Simulation summary

Compound, Symmetry, Functional, Result
Ca2BiGaO6, P21/c, r²SCAN, root-mean-square displacement of calcium atoms along a at 298 K 0.082 Å; root-mean-square displacement of calcium atoms along b at 298 K 0.078 Å; rms vibrational amplitude of calcium in the c direction at 298 K 0.086 Å; root-mean-square displacement of bismuth atoms along a at 298 K 0.058 Å; root-mean-square displacement of bismuth atoms along b at 298 K 0.055 Å; rms vibrational amplitude of bismuth in the c direction at 298 K 0.057 Å
Mg2GaTaN4, Pmn21, r²SCAN, root-mean-square displacement of magnesium atoms along a at 298 K 0.071 Å; root-mean-square displacement of magnesium atoms along b at 298 K 0.070 Å; rms vibrational amplitude of magnesium in the c direction at 298 K 0.080 Å; root-mean-square displacement of gallium atoms along a at 298 K 0.063 Å; root-mean-square displacement of gallium atoms along b at 298 K 0.065 Å; rms vibrational amplitude of gallium in the c direction at 298 K 0.068 Å
SrAgP, P63/mmc, r²SCAN, rms vibrational amplitude of strontium in the c direction at 298 K 0.096 Å; rms displacement of Sr perpendicular to c at 298 K 0.100 Å; rms vibrational amplitude of silver in the c direction at 298 K 0.115 Å; rms displacement of Ag perpendicular to c at 298 K 0.098 Å; rms vibrational amplitude of phosphorus in the c direction at 298 K 0.122 Å; rms displacement of P perpendicular to c at 298 K 0.083 Å
CuMg2InS4, I-42m, r²SCAN, rms vibrational amplitude of sulfur in the c direction at 298 K 0.102 Å; rms displacement of S perpendicular to c at 298 K 0.103 Å
1T-platinum disulfide, -, r2SCAN+rVV10, rms vibrational amplitude of platinum in the c direction at 298 K 0.111 Å; rms displacement of Pt perpendicular to c at 298 K 0.060 Å; rms vibrational amplitude of sulfur in the c direction at 298 K 0.112 Å; rms displacement of S perpendicular to c at 298 K 0.077 Å
K3Ho(PO4)2, P21/m, r²SCAN, root-mean-square displacement of phosphorus atoms along a at 298 K 0.077 Å; root-mean-square displacement of phosphorus atoms along b at 298 K 0.074 Å; rms vibrational amplitude of phosphorus in the c direction at 298 K 0.070 Å; root-mean-square displacement of oxygen atoms along a at 298 K 0.107 Å; root-mean-square displacement of oxygen atoms along b at 298 K 0.107 Å; rms vibrational amplitude of oxygen in the c direction at 298 K 0.096 Å
zinc hydrazinecarboxylate, Pc, r2SCAN+rVV10, root-mean-square displacement of oxygen atoms along a at 298 K 0.147 Å; root-mean-square displacement of oxygen atoms along b at 298 K 0.139 Å; rms vibrational amplitude of oxygen in the c direction at 298 K 0.131 Å; root-mean-square displacement of nitrogen atoms along a at 298 K 0.130 Å; root-mean-square displacement of nitrogen atoms along b at 298 K 0.118 Å; rms vibrational amplitude of nitrogen in the c direction at 298 K 0.133 Å
MgCrO4, C2/m, r²SCAN, root-mean-square displacement of oxygen atoms along a at 298 K 0.125 Å; root-mean-square displacement of oxygen atoms along b at 298 K 0.134 Å; rms vibrational amplitude of oxygen in the c direction at 298 K 0.108 Å
NbSbF10, P-1, r2SCAN+rVV10, root-mean-square displacement of niobium atoms along a at 298 K 0.116 Å; root-mean-square displacement of niobium atoms along b at 298 K 0.132 Å; rms vibrational amplitude of niobium in the c direction at 298 K 0.143 Å; root-mean-square displacement of antimony atoms along a at 298 K 0.118 Å; root-mean-square displacement of antimony atoms along b at 298 K 0.129 Å; rms vibrational amplitude of antimony in the c direction at 298 K 0.139 Å
Cs6K3GaSb4, P63/mmc, r2SCAN+rVV10, rms vibrational amplitude of antimony in the c direction at 298 K 0.155 Å; rms displacement of Sb perpendicular to c at 298 K 0.137 Å
La4N2Te3, Pnma, r2SCAN+rVV10, root-mean-square displacement of tellurium atoms along a at 298 K 0.100 Å; root-mean-square displacement of tellurium atoms along b at 298 K 0.110 Å; rms vibrational amplitude of tellurium in the c direction at 298 K 0.098 Å
Sr3EuCl8, I4/mmm, r2SCAN+rVV10, rms vibrational amplitude of strontium in the c direction at 298 K 0.114 Å; rms displacement of Sr perpendicular to c at 298 K 0.114 Å; rms vibrational amplitude of europium in the c direction at 298 K 0.116 Å; rms displacement of Eu perpendicular to c at 298 K 0.115 Å; rms vibrational amplitude of chlorine in the c direction at 298 K 0.123 Å; rms displacement of Cl perpendicular to c at 298 K 0.123 Å